First-principles data

BNH2 [P43212]
functional: PET-MAD-S 1.6+D3(BJ) (machine-learned potential)
lowest zone-center optical phonon frequency (negative if imaginary): 43.68 cm^-1

CuAuBiSn2 [P3m1]
functional: HISS
electronic DOS in a window of about ±0.2 eV centered on the Fermi energy: 0.355 states/eV per atom

BaPt(PO4)2 [C2/m], electrons as charge carriers
functional: r2SCAN+SOC
max. power factor/τ (T = 300 K): 20 ×10¹⁰ W/(m K² s)
max. power factor/τ (T = 600 K): 32 ×10¹⁰ W/(m K² s)
max. power factor/τ (T = 900 K): 36 ×10¹⁰ W/(m K² s)

cubic Sc2O3 [Ia-3], Si on Sc's site next to a vacancy of Sc
functional: PBE0
remark: the host may rearrange around Si_Sc–v_Sc(+2); the host may rearrange around v_Sc(+1)
association energy (energy released on pairing) for Si(Sc)^• + V(Sc)^• ⇌ (Si(Sc)–V(Sc))^••: 0.99 eV